With PBEsol+DMFT, we obtain for InV2N (R-3m) an electronic heat capacity coefficient γ of 12.168 mJ/(mol K²). With PBEsol+DMFT, we obtain for iron diboride (FeB2) (Pmmn) an electronic heat capacity coefficient γ of 2.421 mJ/(mol K²). Calculations on amorphous Si70P16Mg14 oxide with r²SCAN+rVV10 (remark: a learned potential made the glass) yield a vibrational entropy at 300 K of 1.74 k_B per atom and a zero-point energy of 102 meV/atom. With PBEsol+DMFT, we obtain for Al3Co2 (R-3m) an electronic heat capacity coefficient γ of 17.980 mJ/(mol K²). Calculations on tetragonal europium(III) vanadate (EuVO4) (I41/amd) with r2SCAN yield an isochoric heat capacity (50 K) of 20.4 J/(mol K), an isochoric heat capacity (100 K) of 54.0 J/(mol K), an isochoric heat capacity (200 K) of 93.0 J/(mol K), an isochoric heat capacity (298 K) of 112.8 J/(mol K), an isochoric heat capacity (600 K) of 136.8 J/(mol K) and an isochoric heat capacity (1000 K) of 144.6 J/(mol K). With r2SCAN, we obtain for ZnCuTi (P-62m) an energy above hull of 29 meV/atom, a cohesive energy of 3.54 eV/atom, a states at Fermi level of 0.48 per eV per atom, an unenhanced Sommerfeld coefficient of 3.42 mJ/(mol K²) and a density of 7.01 g/cm³. With r²SCAN+rVV10, we obtain for 62.8HfO2–30.9TiO2–6.4Y2O3 glass (mol%) (remark: a learned potential made the glass) a vibrational entropy at 300 K of 2.32 k_B per atom and a zero-point energy of 69.4 meV/atom. Calculations on amorphous Al77Si23 oxide with r²SCAN+rVV10 (remark: a learned potential made the glass) yield a vibrational entropy at 300 K of 1.58 k_B per atom and a zero-point energy of 94.7 meV/atom. Calculations on Ge5Si3O16 (Cmmm) with a learned potential, quasi-harmonic to first order, at constant pressure, without any electrons' part, on a structure that the potential relaxed and DFT didn't yield a heat capacity at constant pressure at 300 K by a learned potential of 372 J/(mol K). With PBEsol+DMFT, we obtain for GaAl3NbZr (R3m) an electronic heat capacity coefficient γ of 5.406 mJ/(mol K²). With r2SCAN, we obtain for Pd2Co2AsP (P4mm) an energy above hull of 0.0 meV/atom, a cohesive energy of 4.40 eV/atom, a states at Fermi level of 0.21 per eV per atom, an unenhanced Sommerfeld coefficient of 3.00 mJ/(mol K²) and a density of 9.24 g/cm³. With r²SCAN+rVV10, we obtain for Bi3PbIn4 (I4/mcm) an energy above hull of 53 meV/atom, a cohesive energy of 2.64 eV/atom, a states at Fermi level of 0.41 per eV per atom, an unenhanced Sommerfeld coefficient of 7.84 mJ/(mol K²), a density of 9.23 g/cm³ and a formation energy with spin-orbit coupling of 0.017 eV/atom.